Simulation summary

DFT (r2SCAN) run on CaPdAu5 in I-4m2 finished: Pd–Au nearest-neighbor distance = 2.71 Å, nearest-neighbour spacing d(Au–Au) = 2.78 Å, Ca–Au nearest-neighbor distance = 3.00 Å
DFT (r2SCAN) run on cubic Tl4CaPu3O12 in #229 finished: Pu–O nearest-neighbor distance = 1.92 Å, Ca–O nearest-neighbor distance = 2.38 Å, Tl–O nearest-neighbor distance = 3.04 Å
DFT (r2SCAN) run on orthorhombic Sr8Pd3In4N5 in #71 finished: Pd–N nearest-neighbor distance = 1.92 Å, Sr–N nearest-neighbor distance = 2.47 Å, nearest-neighbour spacing d(In–In) = 3.07 Å
DFT (r2SCAN) run on tetragonal La5Cu2Sb in #140 finished: La–Cu nearest-neighbor distance = 3.07 Å, La–Sb nearest-neighbor distance = 3.33 Å
DFT (r2SCAN) run on tetragonal Sc4Mg3In in #139 finished: Sc–Mg nearest-neighbor distance = 3.06 Å, Sc–In nearest-neighbor distance = 3.11 Å
DFT (r2SCAN) run on tetragonal Cu4AuZn5 in #123 finished: Cu–Zn nearest-neighbor distance = 2.53 Å, Au–Zn nearest-neighbor distance = 2.73 Å
DFT (r2SCAN) run on rutile IrO2 finished: Ir–O nearest-neighbor distance = 1.96 Å
DFT (r2SCAN) run on orthorhombic Ba2AgAu in #38 finished: Ag–Au nearest-neighbor distance = 3.02 Å, Ba–Ag nearest-neighbor distance = 3.42 Å, Ba–Au nearest-neighbor distance = 3.46 Å
DFT (r2SCAN) run on orthorhombic Gd2Ru3Ge5 in #72 finished: Ru–Ge nearest-neighbor distance = 2.42 Å, Gd–Ge nearest-neighbor distance = 2.98 Å
DFT (r2SCAN) run on trigonal TlMnRuO6 in #149 finished: Mn–O nearest-neighbor distance = 1.89 Å, Ru–O nearest-neighbor distance = 1.94 Å, Tl–O nearest-neighbor distance = 2.28 Å
r2SCAN+rVV10 run on Pd2PtBi6 in P-31m finished: Pd–Bi nearest-neighbor distance = 2.75 Å, Pt–Bi nearest-neighbor distance = 2.80 Å
r2SCAN+rVV10 run on monoclinic La4GaTeS2 in #10 finished: La–S nearest-neighbor distance = 2.94 Å, La–Ga nearest-neighbor distance = 3.08 Å, La–Te nearest-neighbor distance = 3.17 Å
r2SCAN+U run on monoclinic PbFeMo2O8 in #12 finished: Mo–O nearest-neighbor distance = 1.73 Å, Fe–O nearest-neighbor distance = 2.09 Å, Pb–O nearest-neighbor distance = 2.60 Å
DFT (r2SCAN) run on CoRh3Ir4 in C2/m finished: Co–Ir nearest-neighbor distance = 2.64 Å, Rh–Ir nearest-neighbor distance = 2.66 Å, nearest-neighbour spacing d(Rh–Rh) = 2.69 Å
DFT (r2SCAN) run on MgTi in P4/nmm finished: nearest-neighbour spacing d(Ti–Ti) = 2.81 Å, nearest-neighbour spacing d(Mg–Mg) = 2.88 Å
r2SCAN+rVV10 run on rhombohedral TeS2 in #166 finished: Te–S nearest-neighbor distance = 2.68 Å
r2SCAN+rVV10 run on C9H13N3OSSn in P21 finished: H–C nearest-neighbor distance = 1.08 Å, N–C nearest-neighbor distance = 1.16 Å, N–O nearest-neighbor distance = 1.32 Å, C–S nearest-neighbor distance = 1.71 Å, Sn–C nearest-neighbor distance = 2.13 Å
r2SCAN+rVV10 run on triclinic SrBi5O9 in #1 finished: Bi–O nearest-neighbor distance = 2.04 Å, Sr–O nearest-neighbor distance = 2.55 Å
DFT (r2SCAN) run on tetragonal RbNa2NbO4 in #121 finished: Nb–O nearest-neighbor distance = 1.86 Å, Na–O nearest-neighbor distance = 2.33 Å, Rb–O nearest-neighbor distance = 2.87 Å
r2SCAN+U+rVV10 run on triclinic VNCl4 in #2 finished: N–Cl nearest-neighbor distance = 1.59 Å, V–N nearest-neighbor distance = 1.63 Å, V–Cl nearest-neighbor distance = 2.21 Å
r2SCAN+rVV10 run on monoclinic Rb2CaUSe4 in #10 finished: U–Se nearest-neighbor distance = 2.80 Å, Ca–Se nearest-neighbor distance = 2.96 Å, Rb–Se nearest-neighbor distance = 3.36 Å
DFT (r2SCAN) run on orthorhombic Nb12GaSn3 in #47 finished: nearest-neighbour spacing d(Nb–Nb) = 2.51 Å, Nb–Ga nearest-neighbor distance = 2.87 Å, Nb–Sn nearest-neighbor distance = 2.94 Å
r2SCAN+rVV10 run on orthorhombic AgBi3 in #44 finished: Ag–Bi nearest-neighbor distance = 3.00 Å
DFT (r2SCAN) run on tetragonal Mn7SnN2 in #123 finished: Mn–N nearest-neighbor distance = 1.97 Å, nearest-neighbour spacing d(Mn–Mn) = 2.77 Å, Mn–Sn nearest-neighbor distance = 2.86 Å